Simulation summary

hybrid DFT (HSE06) run on Cd2BeTe3 in Cmc2_1 finished: unit cell volume (Z = 4) = 726.1 Å³
MACE-MPA-0+D3(BJ) (machine-learned potential) run on ordered Al0.25In0.75O in Amm2 finished: unit-cell volume = 272.4 Å³, number of atoms in the cell = 16
MACE-MPA-0 (machine-learned potential) run on Zn4CdS3Se2 in R3m finished: unit cell volume (hexagonal axes) = 685.1 Å³, number of atoms in the cell = 30
PET-OMAD-S (machine-learned potential) run on In4SbPAs2 in Pm finished: conventional cell volume (8 atoms) = 232.2 Å³
LAK run on AgAlSe2 in P42/m finished: cell volume (Z = 2) = 253.9 Å³, volume per atom = 31.73 Å³
HSE06+D3 run on PdGeS4 in P2/m finished: conventional cell volume = 115.4 Å³, number of atoms in the cell = 6, volume per atom = 19.24 Å³
GFN1-xTB (tight binding) run on Ag7Au in Pmm2 finished: volume of the conventional unit cell = 152.2 Å³, number of formula units Z = 1
MS2 run on Pd2SrAs2 in I4/mmm finished: cell volume V = 195.8 Å³, number of formula units Z = 2, volume per atom = 19.58 Å³
optPBE-vdW run on SnAu6Ti in C2/m finished: unit cell volume = 302.4 Å³, number of formula units Z = 2
rev-vdW-DF2 run on alpha-SnO in P4/nmm finished: volume of the unit cell = 71.66 Å³, number of atoms in the cell = 4
DFT (PBE) run on Hg6PbSe7 in R3m finished: unit cell volume (hexagonal axes, 42 atoms) = 1349 Å³
r²SCAN+SOC run on BaSr3Ni4Si4 in I4mm finished: volume of the unit cell (24 atoms) = 587.2 Å³
optB88-vdW run on HfMgN2 in I4_1/amd finished: unit-cell volume = 181.7 Å³, number of formula units Z = 4
MACE-MPA-0 (machine-learned potential) run on CuCaPN in P4/nmm finished: unit cell volume = 115.8 Å³, number of formula units Z = 2, volume per atom = 14.48 Å³
r²SCAN+D4 run on Al2CuO4 in Fd-3m finished: unit cell volume (56 atoms) = 518.0 Å³, volume per atom = 9.250 Å³
DFT (LDA) run on VW3S8 in P-6m2 (remark: doubtful) finished: cell volume = 199.6 Å³, number of formula units Z = 1
DFT (r2SCAN) run on LiNa2P in P6_3/mmc finished: cell volume (Z = 2) = 158.9 Å³
DFT (PBE) run on Al5NbC6 in C2/m finished: unit cell volume (24 atoms) = 240.9 Å³
r²SCAN+D3(BJ) run on NbYSe2Te2 in P-6m2 finished: volume of the unit cell (Z = 1) = 164.3 Å³
PET-OMat-S (machine-learned potential) run on MgAg2Sc in Fm-3m finished: unit cell volume (Z = 4) = 309.0 Å³
DFT (r2SCAN) run on ZnPdSc in P-62m finished: unit cell volume = 154.2 Å³, number of atoms in the cell = 9
mBEEF run on RhSc2Mg in P4/mmm finished: volume of the conventional unit cell (4 atoms) = 80.02 Å³, volume per atom = 20.01 Å³
DFT (r2SCAN) run on InPO4 in Pmn2_1 finished: cell volume V (36 atoms) = 440.3 Å³
MACE-MPA-0 (machine-learned potential) run on CoFeCaSiGe in P4mm finished: unit cell volume = 316.4 Å³, number of atoms in the cell = 20, volume per atom = 15.82 Å³
DFT (r2SCAN) run on Al9Ni2La in I4_1/amd finished: cell volume = 775.2 Å³, number of formula units Z = 4, volume per atom = 16.15 Å³
DFT (r2SCAN) run on SnHfSc in P4/nmm finished: conventional cell volume = 140.0 Å³, number of atoms in the cell = 6, volume per atom = 23.33 Å³
r²SCAN+U run on Cu2ZrRuO6 in Ibca finished: unit cell volume (80 atoms) = 908.0 Å³
PET-OMat-S (machine-learned potential) run on CoFeSi in P6_3/mmc finished: cell volume V (Z = 2) = 66.53 Å³, volume per atom = 11.09 Å³
hybrid DFT (HSE06) run on cubic HfO2 finished: unit-cell volume = 129.2 Å³, number of atoms in the cell = 12
r²SCAN+SOC run on PdPt3 in P6_3/mmc finished: cell volume (8 atoms) = 122.1 Å³, volume per atom = 15.26 Å³
DFT (PBEsol) run on Zn4Ca4SiGe3 in Imm2 finished: conventional cell volume = 499.3 Å³, number of atoms in the cell = 24
PET-MAD-S 1.6 (machine-learned potential) run on Li4AgBr5 in R-3m finished: unit cell volume (hexagonal axes, 30 atoms) = 638.5 Å³